{"compound": "Mg3Mn2Ga", "space_group": "Fd-3m, #227", "method": "DFT-r2SCAN", "shortest Mn–Ga bond length [Å]": 2.60, "shortest Mg–Mn bond length [Å]": 2.92}
{"compound": "Cu2ZnF8", "space_group": "P4/mcc, #124", "method": "DFT-r2SCAN", "shortest Cu–F bond length [Å]": 1.76, "shortest Zn–F bond length [Å]": 2.15}
{"compound": "GaSnBi2", "space_group": "P4/mmm", "method": "r2SCAN+rVV10", "shortest Ga–Bi bond length [Å]": 3.38, "shortest Sn–Bi bond length [Å]": 3.38}
{"compound": "Y5Co5In", "space_group": "Cmcm, #63", "method": "DFT-r2SCAN", "shortest Co–Co bond length [Å]": 2.21, "shortest Co–In bond length [Å]": 2.72, "shortest Y–Co bond length [Å]": 2.90}
{"compound": "Li6Mn2O5F2", "space_group": "P1, #1", "method": "r2SCAN+U", "shortest Li–F bond length [Å]": 1.86, "shortest Li–O bond length [Å]": 1.86, "shortest Mn–O bond length [Å]": 1.86}
{"compound": "LaNi4Al6", "space_group": "P-6m2, #187", "method": "DFT-r2SCAN", "shortest Ni–Al bond length [Å]": 2.40, "shortest La–Al bond length [Å]": 3.15}
{"compound": "AgIn2AsSe2", "space_group": "I-4m2", "method": "r2SCAN+rVV10", "shortest In–As bond length [Å]": 2.62, "shortest In–Se bond length [Å]": 2.62, "shortest Ag–Se bond length [Å]": 2.63}
{"compound": "Y2RuO6", "space_group": "P2_1/c, #14", "method": "DFT-r2SCAN", "shortest Ru–O bond length [Å]": 1.88, "shortest Y–O bond length [Å]": 2.26}
{"compound": "CaCu2Zn", "space_group": "P63/mmc", "method": "DFT-r2SCAN", "shortest Cu–Zn bond length [Å]": 2.45, "shortest Ca–Cu bond length [Å]": 2.85}
{"compound": "BaCaGe", "space_group": "Pnma, #62", "method": "DFT-r2SCAN", "shortest Ca–Ge bond length [Å]": 3.10, "shortest Ba–Ge bond length [Å]": 3.39}
{"compound": "LiTlTe2", "space_group": "I-42d", "method": "r2SCAN+rVV10", "shortest Li–Te bond length [Å]": 2.73, "shortest Tl–Te bond length [Å]": 2.86}
{"compound": "CaIn2", "space_group": "P63/mmc", "method": "DFT-r2SCAN", "shortest In–In bond length [Å]": 2.93, "shortest Ca–In bond length [Å]": 3.23}